Simulation summary

monoclinic Cu2HgSnTe3S [Cm] by r2SCAN, harmonic -> highest r2SCAN phonon frequency 295 1/cm, lowest cell-doubling phonon frequency (r2SCAN, negative if imaginary) 26 1/cm, edge wavenumber ratio ν_high/ν_low for the first gap in the r2SCAN lattice vibration spectrum (1 in the absence of a gap) 1.08, r2SCAN rms vibrational amplitude of Cu per Cartesian direction at 0 K 0.0546 Å, Cu phonon band center from r2SCAN 114 1/cm, average force constant of the Cu atoms from the r2SCAN meta-GGA 58 N/m
monoclinic Sc5HfC4 [C2/m] by r2SCAN, harmonic -> highest r2SCAN phonon frequency 629 1/cm, lowest cell-doubling phonon frequency (r2SCAN, negative if imaginary) 64 1/cm, edge wavenumber ratio ν_high/ν_low for the first gap in the r2SCAN lattice vibration spectrum (1 in the absence of a gap) 1, C_V per unit volume at 298 K (r²SCAN, harmonic) 2.136 MJ/(m³·K)
orthorhombic Cu2ZnSnSe2S2 [Fmm2] by r2SCAN, harmonic -> highest r2SCAN phonon frequency 329 1/cm, lowest cell-doubling phonon frequency (r2SCAN, negative if imaginary) 46 1/cm, edge wavenumber ratio ν_high/ν_low for the first gap in the r2SCAN lattice vibration spectrum (1 in the absence of a gap) 1.04, r2SCAN rms vibrational amplitude of Sn per Cartesian direction at 0 K 0.0385 Å, Sn phonon band center from r2SCAN 139 1/cm, average force constant of the Sn atoms from the r2SCAN meta-GGA 187 N/m
monoclinic CuSn2Sb3 [Cc] by r2SCAN, harmonic -> highest r2SCAN phonon frequency 207 1/cm, lowest cell-doubling phonon frequency (r2SCAN, negative if imaginary) 30 1/cm, edge wavenumber ratio ν_high/ν_low for the first gap in the r2SCAN lattice vibration spectrum (1 in the absence of a gap) 1, r2SCAN rms vibrational amplitude of Sn per Cartesian direction at 0 K 0.0411 Å, Sn phonon band center from r2SCAN 120 1/cm, average force constant of the Sn atoms from the r2SCAN meta-GGA 124 N/m